First-principles data

| Compound | Symmetry | Theory | Result |
|---|---|---|---|
| PtGeSe4 | C2/m | r2SCAN+rVV10 | stiffness coefficient c11 38.5 GPa; stiffness coefficient c12 20.1 GPa; stiffness coefficient c13 19.2 GPa; stiffness coefficient c22 147 GPa; stiffness coefficient c23 41.1 GPa; stiffness coefficient c33 153 GPa |
| Ca4As2Se | R-3m, no. 166 | HSE06 | calculated energy gap 2.3 eV |